Task: estimate the vdW-DF3-opt1 result for lithium hexafluorotantalate (Fm-3m, no. 225).
Answer: energy of formation -3.4 eV per atom

Q: What does r²SCAN+SOC give for electrons in K4Be3O5 (C2/c)?
A: The Seebeck coefficient at 300 K (doping 1e+18 per cm³) is -409 μV/K, the Seebeck coefficient at 300 K (doping 1e+19 per cm³) is -218 μV/K and the Seebeck coefficient at 300 K (doping 1e+20 per cm³) is -68 μV/K.

Task: estimate the r²SCAN+rVV10 result for a single tin impurity atom in hafnium tritelluride (P2_1/m, no. 11) (remark: it replaces Hf; with a chemical potential of -2.89 eV for the replaced atom).
Answer: heat of solution from its element 0.48 eV

Task: estimate the DFT (LDA) result for scandium zirconium phosphide (ScZr2P) (Cmcm, no. 63).
Answer: density of states within about 0.2 eV of the Fermi level 1.005 states/eV per atom